First-principles data

r²SCAN+rVV10 run on C9H10AsNO4 (space group P-1) finished: hole effective mass at 8° from the c axis = 6.8 m₀
HSE06+D3(BJ) run on YZnNS (space group R-3m) finished: elastic constant C13 = 27.45 GPa, elastic constant C33 = 81.30 GPa, elastic constant C44 = 8.51 GPa, Poisson's ratio (Hill) = 0.354